Computed values

According to DFT (r2SCAN), CaAgScSe₃ (P2₁/m) has an electron Frohlich coupling of 1.27, an electron polaron binding of 37 meV, an electron polaron mass of 0.68 m_e, a hole Frohlich coupling of 1.29, a hole polaron binding of 37 meV and a hole polaron mass of 0.61 m_e.
According to DFT (LDA), V4N (Pm-3m) (-1% biaxial strain in the (110) plane) has a density of states within about 0.2 eV of the Fermi level of 1.175 states/eV per atom, an energy relative to the unstrained cell of 0.302 meV/atom and a mean in-plane stress, positive in tension of -0.792 GPa.
At the hybrid DFT (HSE06) level, gillespite-type BaCrSi₄O₁₀ shows a computed least direct gap of 4.26 eV.
At the DFT (r2SCAN) level, Sc₅As₃ (Pnma) shows a mean Bader basin volume (Sc) of 12.9 Å³ and a mean Bader basin volume (As) of 30.8 Å³.